| compound | symmetry | case | measured | theory | remark | result |
|---|---|---|---|---|---|---|
| C6H10CdN4O8S2 | P21/c | - | - | r2SCAN+rVV10 | - | nearest neighbours (Cd–N) 2.27 Å |
| Ba2GdC2O6F3 | Pbcn, orthorhombic | at T = 600 K | - | DFT (r2SCAN) | - | lattice thermal conductivity (a) 0.94 W/(m K); lattice thermal conductivity (b) 0.93 W/(m K); lattice thermal conductivity (c) 0.96 W/(m K) |
| SnMnAg2Cl6 | R-3, rhombohedral | - | - | r2SCAN+U+rVV10 | - | mean Bader basin volume (Ag) 19.7 Å³; mean Bader basin volume (Mn) 11.3 Å³; mean Bader basin volume (Sn) 21.9 Å³; mean Bader basin volume (Cl) 29.0 Å³ |
| Pt4CrV | Pmmm, orthorhombic | - | - | HISS | - | calculated band gap 0.00 eV |
| Lu2LiKO4 | P-3m1, trigonal | - | - | hybrid DFT (HSE06) | - | magnetic moment 0.00 μB per atom |
| Pt12Fe3Mn | P4/mmm, tetragonal | - | - | DFT (r2SCAN) | - | magnetisation 0.017 T; spin polarisation at Fermi level -6 % |
| Cu4Y3Ge2Si2 | Immm, orthorhombic | - | - | DFT (r2SCAN) | - | states at the Fermi level 0.18 per eV per atom |
| PdGe–6H-SiC(0001) interface | - | - | - | DFT (r2SCAN) | - | interface energy 1.60 J/m² |
| HgPb2Mg3S6 | P3m1, trigonal | lattice fixed to that of Mg3Cd2HgS6 | - | optB86b-vdW | - | calculated band gap 0.70 eV |
| β-Al1.25In0.25Ga0.5O3/β-Ga2O3 heterojunction on a (−201) β-Ga2O3 substrate | - | - | - | a dielectric-dependent hybrid + spin-orbit coupling | this method failed a lab check: barrier for holes | hole barrier from the first layer into the second -0.130 eV |
| AlAgCoTi | P4mm, tetragonal | - | - | AM05 | - | density of states within about 0.4 eV of the Fermi level 0.882 states/eV per atom |
| TlTi2Br6 | C2/m | - | - | r2SCAN+U+rVV10 | - | mean Bader basin volume (Tl) 33.3 Å³; mean Bader basin volume (Ti) 11.3 Å³; mean Bader basin volume (Br) 36.9 Å³ |
| Ti3TaIn2C2 | P3m1 | - | - | DFT (r2SCAN) | - | shear modulus 109 GPa; Young's modulus 263 GPa; Poisson ratio 0.21; density 7.96 g/cm³; hydrostatic bulk modulus 151 GPa; universal anisotropy index 0.04 |
| Y3CO | C2/m, monoclinic | spin-orbit: if heavy | - | linear response in r2SCAN | - | electron-phonon coupling λ 0.37 |
| ZrNi2Sr2S5 | C2/m, monoclinic | at T = 300 K | - | DFT (r2SCAN) | - | lattice thermal conductivity within one 100 nm grain (a) 1.2 W/(m K); lattice thermal conductivity within one 100 nm grain (b) 2.3 W/(m K); lattice thermal conductivity within one 100 nm grain (c) 1.0 W/(m K) |
| Bi2AgSe3Cl | P21/m, monoclinic | Ag vacancy | - | DD-RSH-CAM | - | transition level above valence band (+1/-1) 0.20 eV; transition level below conduction band (+1/-1) 0.97 eV |
| GaLaOS2 | Pca21, orthorhombic | - | - | DFT (r2SCAN) | - | refractive indices for light polarised (along a) 2.283; refractive indices for light polarised (along b) 2.365; refractive indices for light polarised (along c) 2.332 |
| ZnCd2Hg2Se5 | C2, monoclinic | - | - | r2SCAN+rVV10 | - | density 6.61 g/cm³; energy above competing phases 16 meV/atom; cohesive energy 2.48 eV/atom |
| RbCsHOCl | P1, triclinic | (001)-plane biaxial strain: +1.5%, cell clamped out of plane | - | r2SCAN+D3(BJ) | - | energy relative to the unstrained cell 1.755 meV/atom; mean in-plane stress, positive in tension 0.658 GPa |
| IrBaO3 | C2/c, monoclinic | - | IrBaO3 (9R, C2/m): optical gap = 0.15 eV (single crystal, approximate, gap opening below the 180 K magnetic transition) | DFT (r2SCAN) | - | calculated band gap 0.00 eV |
| C6H6LiNO4 | P21/c | - | - | r2SCAN + spin-orbit coupling | - | valence spin splitting 0.00 meV; valence spin splitting coefficient α 0.00 eV Å; conduction spin splitting 0.00 meV; conduction spin splitting coefficient α 0.00 eV Å |
| BeHoKF6 | P21/m, monoclinic | - | - | DFT (r2SCAN) | - | shear modulus 29.7 GPa; Young's modulus 75.4 GPa; Poisson ratio 0.27; density 4.67 g/cm³; hydrostatic bulk modulus 50.9 GPa; universal anisotropy index 0.98 |
| InZrMg2 | P4/mmm, tetragonal | - | - | DFT-LDA | - | volume 20.2 Å³ per atom |
| GaV2C | P63/mmc, hexagonal | - | - | BEEF-vdW | - | density of states within about 0.2 eV of the Fermi level 0.610 states/eV per atom |
| Ba2B2O5 | P21/c | - | - | DFT (r2SCAN) | - | electron mass (at 7° from c) 0.50 m_e; electron mass (at 7° from the normal to the bc plane) 0.55 m_e; electron mass (along b) 0.57 m_e |
| Cd2Au2YMg | P-3m1, trigonal | +1.5% isotropic strain within the (0001) plane | - | DFT-LDA | - | density of states within about 0.2 eV of the Fermi level 0.488 states/eV per atom; energy relative to the unstrained cell 6.512 meV/atom; mean in-plane stress, positive in tension 3.286 GPa |
| Al3Ag5 | Pmm2, orthorhombic | - | - | DFT (r2SCAN) | - | mean Bader charge (Ag) -0.52 e; mean Bader charge (Al) 0.87 e |
| AmKFr2F6 | Fm-3m, cubic | - | - | DFT (r2SCAN) | - | other spins edge below the valence band top 4.15 eV; other spins edge above the conduction band bottom 1.76 eV |
| Sc6GeS5 | C2/m, monoclinic | - | - | DFT (r2SCAN) | - | states at the Fermi level 0.43 per eV per atom |
| Fm-3m TiC(100) on Fm-3m Mg2Sn(110) | - | - | - | r2SCAN+rVV10 with HSE06 band edges | this method failed a lab check: a barrier's change between two metals on one substrate | electron barrier -0.195 eV; hole barrier 0.236 eV |
| SnGaAl3As2Se | Cm, monoclinic | - | - | optB86b-vdW | doubtful: it includes the strain energy of another functional's geometry | formation energy -0.33 eV per atom |
| rock-salt BaTe | Fm-3m | - | - | r2SCAN+rVV10 shifted to the HSE06 gap | - | direct absorption at 589 nm 0.00 per μm; efficiency of an ideal solar cell 0.5 μm thick by direct absorption 7.1 % |